{"compound": "LaIrAl", "space_group": "#62", "method": "r2SCAN", "volume of the conventional unit cell [Å³]": 252.3, "number of atoms in the cell": 12, "volume per atom [Å³]": 21.03}
{"compound": "ZnSnSb₂", "space_group": "#51", "method": "r2SCAN+rVV10", "volume of the conventional unit cell (8 atoms) [Å³]": 249.0}
{"compound": "SrYCuS₂Se", "space_group": "#63", "method": "r2SCAN", "volume of the conventional unit cell [Å³]": 555.3, "number of atoms in the cell": 24}
{"compound": "Na₃Li₂F₅", "space_group": "#139", "method": "PBE", "volume of the conventional unit cell [Å³]": 230.9, "number of formula units Z": 2, "volume per atom [Å³]": 11.55}
{"compound": "GeSi₂O₆", "space_group": "#21", "method": "MACE-MPA-0 (machine-learned potential)", "volume of the conventional unit cell (18 atoms) [Å³]": 267.0}
{"compound": "ordered Zr₀.₅Hf₀.₅O₂", "space_group": "#4", "method": "SevenNet-0 (machine-learned potential)", "volume of the conventional unit cell (12 atoms) [Å³]": 143.0}
{"compound": "NiHf₆N₄", "space_group": "#63", "method": "r2SCAN", "volume of the conventional unit cell (Z = 4) [Å³]": 587.8}
{"compound": "LaAuCuGa", "space_group": "#160", "method": "SG4", "volume of the conventional unit cell (hexagonal axes) [Å³]": 244.6, "number of atoms in the cell": 12, "volume per atom [Å³]": 20.38}
{"compound": "LaTcO₄Br", "space_group": "#12", "method": "r2SCAN", "volume of the conventional unit cell (28 atoms) [Å³]": 554.4}
{"compound": "Fe6CoPt", "space_group": "Pm-3", "method": "r2SCAN", "volume of the conventional unit cell [Å³]": 99.44, "number of atoms in the cell": 8}
{"compound": "PtSn", "space_group": "Pm-3m", "method": "LDA", "volume of the conventional unit cell [Å³]": 35.81, "number of atoms in the cell": 2}
{"compound": "cubic Zn₃N₂", "method": "r2SCAN+rVV10", "volume of the conventional unit cell [Å³]": 908.8, "number of atoms in the cell": 80}
{"compound": "V₂W₃", "space_group": "#12", "method": "PET-MAD-S 1.6 (machine-learned potential)", "volume of the conventional unit cell [Å³]": 150.5, "number of atoms in the cell": 10}
{"compound": "LaRuP", "space_group": "P4/nmm", "method": "MACE-MPA-0 (machine-learned potential)", "remark": "doubtful: it relaxed to a cell whose proportions differ from the given one's by over 8%", "volume of the conventional unit cell (Z = 2) [Å³]": 129.8, "volume per atom [Å³]": 21.64}
{"compound": "cubic CsCaBr₃", "method": "r2SCAN", "volume of the conventional unit cell (Z = 1) [Å³]": 186.0}
{"compound": "Mg₂BrI₃", "space_group": "#6", "method": "LDA", "volume of the conventional unit cell [Å³]": 183.7, "number of formula units Z": 1}
{"compound": "Ti₄ZnSiC₂", "space_group": "#187", "method": "PET-OMat-S (machine-learned potential)", "volume of the conventional unit cell (Z = 1) [Å³]": 107.4}
{"compound": "BeAl₂SiP₄", "space_group": "#121", "method": "PBEsol", "volume of the conventional unit cell [Å³]": 295.5, "number of formula units Z": 2, "volume per atom [Å³]": 18.47}
{"compound": "MgZrAs₂Se₆", "space_group": "#166", "method": "r2SCAN+rVV10", "volume of the conventional unit cell (hexagonal axes, 30 atoms) [Å³]": 704.4}
{"compound": "hexagonal GeSb₄Te₇", "space_group": "#164", "method": "rev-vdW-DF2", "volume of the conventional unit cell [Å³]": 380.6, "number of atoms in the cell": 12, "volume per atom [Å³]": 31.72}
{"compound": "BaAu₂SnS₅", "space_group": "#20", "method": "r2SCAN", "volume of the conventional unit cell [Å³]": 891.7, "number of atoms in the cell": 36}
{"compound": "Cs₃RbAu₂P₂", "space_group": "#6", "method": "PBEsol", "volume of the conventional unit cell [Å³]": 260.9, "number of formula units Z": 1}
{"compound": "Mg₃ZrRh₂", "space_group": "#38", "method": "r2SCAN", "volume of the conventional unit cell (12 atoms) [Å³]": 215.6}
{"compound": "Rb₈K₄As₃P", "space_group": "#44", "method": "HSE06", "volume of the conventional unit cell [Å³]": 1296, "number of formula units Z": 2}
{"compound": "MgSc2In", "space_group": "Fm-3m", "method": "MS-PBEl", "volume of the conventional unit cell [Å³]": 364.5, "number of atoms in the cell": 16, "volume per atom [Å³]": 22.78}
{"compound": "ordered AlAs₀.₅Sb₀.₅", "space_group": "#156", "method": "optB88-vdW", "volume of the conventional unit cell [Å³]": 106.8, "number of atoms in the cell": 4, "volume per atom [Å³]": 26.69}
{"compound": "orthorhombic NiGe", "space_group": "#62", "method": "PBEsol", "volume of the conventional unit cell [Å³]": 105.0, "number of atoms in the cell": 8}
{"compound": "Sr₂Ca₂Mn₂O₇", "space_group": "#14", "method": "PBE+U", "volume of the conventional unit cell [Å³]": 365.8, "number of atoms in the cell": 26}
{"compound": "ZrTaSnSe6", "space_group": "P3m1", "method": "LDA", "volume of the conventional unit cell (Z = 1) [Å³]": 204.8}
{"compound": "Ge₂Si", "space_group": "#44", "method": "PBE", "volume of the conventional unit cell (Z = 4) [Å³]": 270.3}
{"compound": "Ca₂HfZrSbP₃", "space_group": "#6", "method": "PET-MAD-S 1.6 (machine-learned potential)", "volume of the conventional unit cell [Å³]": 181.8, "number of formula units Z": 1, "volume per atom [Å³]": 22.73}
{"compound": "GeSnS₂Se₂", "space_group": "#8", "method": "rVV10", "remark": "doubtful: it relaxed to a cell whose proportions differ from the given one's by over 8%", "volume of the conventional unit cell [Å³]": 284.5, "number of formula units Z": 2}